Q: What does DFT (r2SCAN) give for Ca2O16Zr7 in Cm?
A: The net magnetic moment is 0.00 μB per formula unit.

Task: estimate the DFT (r2SCAN) result for Ba4Cu6F19 in I23.
Answer: net magnetic moment 5.00 μB per formula unit

Task: estimate the r2SCAN+rVV10 result for AmBrCl2 in Pm.
Answer: net magnetic moment 6.0 μB per formula unit

Task: estimate the DFT (r2SCAN) result for Co2SiY2 in C2/c.
Answer: net magnetic moment 0.00 μB per formula unit

Q: What does DFT (r2SCAN) give for Al3N3V4Y2 in C2/c?
A: The net magnetic moment is 0.00 μB per formula unit.

Task: estimate the r2SCAN+rVV10 result for AsInSe2TaW in P3m1.
Answer: net magnetic moment 0.00 μB per formula unit

Q: What does DFT (PBE) give for orthorhombic strontium hydride?
A: The net magnetic moment is 0.00 μB per formula unit.

Q: What does DFT (r2SCAN) give for O6RhRuSn in P42nm?
A: The net magnetic moment is 1.05 μB per formula unit.

Q: What does DFT (r2SCAN) give for lanthanum fluoride selenide in P63/mmc?
A: The net magnetic moment is 0.00 μB per formula unit.

Task: estimate the r2SCAN+rVV10 result for Ca2O3 in P2/c.
Answer: net magnetic moment 0.00 μB per formula unit

Task: estimate the DFT (PBE) result for Co3Ni4Pd8Pt in R3m (remark: another spin order may be lower).
Answer: net magnetic moment 10.92 μB per formula unit

Task: estimate the DFT (PBE) result for BeMgN2Na2 in Cmc21.
Answer: net magnetic moment 0.00 μB per formula unit

Task: estimate the WC result for CoFeMnNi in Pmm2 (remark: another spin order may be lower).
Answer: net magnetic moment 3.57 μB per formula unit

Q: What does r2SCAN+rVV10 give for BaBiLi in P4/nmm?
A: The net magnetic moment is 0.00 μB per formula unit.

Q: What does DFT (PBEsol) give for Al6VCrMn8 in I4/mmm (remark: doubtful; another spin order may be lower)?
A: The net magnetic moment is 10.18 μB per formula unit.

Q: What does r2SCANh give for kanonaite (AlMnO5Si)?
A: The net magnetic moment is 0.00 μB per formula unit.